Calculated properties

## Fe2NiAu in P4/mmm
r²SCAN+SOC results
MAE/V: 2.35 MJ/m³
magnetocrystalline anisotropy (MCA): 0.26 meV per magnetic atom
magnetocrystalline anisotropy field μ₀H_A: 3.9 T
magnetic hardness parameter κ: 1.13
theoretical maximum energy product: 464 kJ/m³
magnetization due to electron spin: 1.53 T